Simulation summary

compound	symmetry	case	method	surface electron affinity (EA) [eV]
SrMnAsF	P4/nmm	(114) surface, ending in As over Sr, from the bulk band edges	r2SCAN meta-GGA	2.48
Mo$_3$WSe$_4$S$_4$	P3m1	(0001)-oriented surface, S termination above W, S and Se, from the bulk band edges	HSE06 hybrid DFT	4.54
orthorhombic Y2TiO5	Pnma	(001) surface, ending in YO over O, from the bulk band edges	HSE06 hybrid DFT	1.27
YBiAs$_2$O$_8$	I$\bar{4}$m2	(101)-oriented surface, Y termination above 2 O, from the bulk band edges	HSE06 hybrid DFT	1.32